[optPBE-vdW] antiperovskite Ca3SnO [Pm-3m], +2.25% biaxial strain in the (110) plane, other dimensions held: lowest optical-branch frequency at the BZ center (negative for an imaginary mode) = 96.15 cm-1
[DFT-r2SCAN] YZrRu2 [P4/mmm, no. 123]: unscreened free-electron (Drude) plasma energy = 5.84 eV, minimum unscreened plasma energy over polarizations = 5.53 eV, lowest-energy plasmon = 11.58 eV, −ε′/ε″ (633 nm) = 0.01, α_s (opaque sample) = 45 %, visible light transmittance of a 10 nm film = 30 %
[r2SCAN+rVV10] C8H16N6S2 [C2/c, no. 15]: shear modulus G = 6.9 GPa, Young's modulus of elasticity = 17.0 GPa, lateral contraction ratio ν = 0.23, density = 1.48 g/cm³, incompressibility K = 10.5 GPa, universal anisotropy index A^U = 1.4
[r2SCAN+U and HSE06] Mg3Cr2O8 [C2221, no. 20]: second-order elastic constant C44 = 58.4 GPa, second-order elastic constant C55 = 78.8 GPa, second-order elastic constant C66 = 63.0 GPa